Simulation summary

With hybrid DFT (HSE06), we obtain for Ta2WMo in Fm-3m a volume of the conventional unit cell of 266.2 Å³, a number of formula units Z of 4 and a volume per atom of 16.64 Å³.
Calculations on BaThO3 in Pnma with hybrid DFT (HSE06) yield a volume of the conventional unit cell of 362.8 Å³, a number of formula units Z of 4 and a volume per atom of 18.14 Å³.
Calculations on SmH2 in Fm-3m with DFT (r2SCAN) yield a volume of the conventional unit cell (Z = 4) of 155.0 Å³.
Calculations on CuZnAlP2 in Pmmm with PBE+D3(BJ) yield a volume of the conventional unit cell of 87.04 Å³ and a number of formula units Z of 1.
Calculations on ordered Ge0.375Si0.625 in R3m with DFT (PBEsol) yield a volume of the conventional unit cell (hexagonal axes) of 503.3 Å³, a number of atoms in the cell of 24 and a volume per atom of 20.97 Å³.
Calculations on Ag2HgSnS2Te2 in Fmm2 with PET-MAD-S 1.6 (machine-learned potential) yield a volume of the conventional unit cell of 931.4 Å³ and a number of formula units Z of 4.
With DFT (r2SCAN), we obtain for MgCuAl3 in P21/m a volume of the conventional unit cell of 160.1 Å³ and a number of formula units Z of 2.
With hybrid DFT (HSE06), we obtain for Ba4YAsO8 in Cmmm a volume of the conventional unit cell of 449.0 Å³ and a number of formula units Z of 2.
Calculations on kesterite Cu2ZnGeTe4 with BLYP yield a volume of the conventional unit cell (Z = 2) of 485.3 Å³.
Calculations on InGa2Al2P5 in I-4m2 with SevenNet-l3i5 (machine-learned potential) yield a volume of the conventional unit cell (20 atoms) of 436.9 Å³.
With optB88-vdW, we obtain for Bi2Sc2S3Te3 in Cm a volume of the conventional unit cell (20 atoms) of 573.5 Å³.
With DFT (r2SCAN), we obtain for La2BeAl2O7 in P-421m a volume of the conventional unit cell of 307.0 Å³, a number of formula units Z of 2 and a volume per atom of 12.79 Å³.